{"compound": "L12 Fe3Pt", "space_group": "Pm-3m", "method": "EAM (force field)", "unit cell volume [Å³]": 47.73, "number of formula units Z": 1, "volume per atom [Å³]": 11.93}
{"compound": "germanium dioxide", "space_group": "C2221", "method": "DFT (r2SCAN)", "unit cell volume (Z = 8) [Å³]": 388.4, "volume per atom [Å³]": 16.19}